At the DFT-r2SCAN level, CuAcSi (P6̄m2, #187) shows a heat of formation of -0.59 eV/atom. According to r²SCAN+rVV10, WOCl₂ (C2/m, #12) (no spin) has a heat of formation of -1.53 eV/atom. Measurements on WOCl2 (phase not stated) find a formation enthalpy of -648 kJ/mol (298 K). According to r²SCAN+D4, Au3AsSe3 (R3c) has a heat of formation of -0.06 eV/atom. At the rev-vdW-DF2 level, PdNb₉ (R3̄m, #166) shows a heat of formation of -0.04 eV/atom. According to HSEsol, CdSe (Fm3̄m, #225) has a heat of formation of -0.61 eV/atom. Measurements on CdSe (P63mc) find a formation enthalpy of -136.4 kJ/mol, or -0.7068 eV/atom. At the DFT-r2SCAN level, IrMgLi₂Ge (R3m, #160) shows a heat of formation of -0.41 eV/atom. At the DFT-HSE06 level, cuprite (Cu₂O) shows a heat of formation of -0.49 eV/atom. Measurements on Cu2O (Pn-3m) find a formation enthalpy of -168.6 kJ/mol (cubic). At the DFT-r2SCAN level, B₄O₅F₂ (Pna2₁, #33) shows a heat of formation of -2.62 eV/atom. At the DFT-r2SCAN level, SrCaCu4S4 (P-3m1) shows a heat of formation of -1.09 eV/atom. According to r²SCAN+rVV10, AlMgGe (P4/nmm, #129) has a heat of formation of -0.06 eV/atom. At the DFT-r2SCAN level, AgLiSe (P1, #1) shows a heat of formation of -0.77 eV/atom. According to DFT-r2SCAN, CuTiBaAs₂ (I4̄m2, #119) has a heat of formation of -0.97 eV/atom. According to r²SCAN+rVV10, La₅Ge₃C (P6₃/mcm, #193) has a heat of formation of -0.74 eV/atom. According to r²SCAN+rVV10, Li₃N₆Cl (C2/m, #12) has a heat of formation of -0.58 eV/atom. At the DFT-PBE level, OsMgB₄ (Cmmm, #65) shows a heat of formation of -0.14 eV/atom. At the r²SCAN+rVV10 level, BaHfTeSe2 (Pnma) shows a heat of formation of -1.72 eV/atom.